Calculated properties

compound & symmetry & functional & result \\
\hline
TiCuGd2O6 & P21/c, No. 14 & r²SCAN+U & volume of the unit cell 234.2 Å³; number of atoms in the cell 20 \\
BiV6Sb3 & R3m, No. 160 & DFT (LDA) & volume of the unit cell (hexagonal axes, 30 atoms) 517.7 Å³; volume per atom 17.26 Å³ \\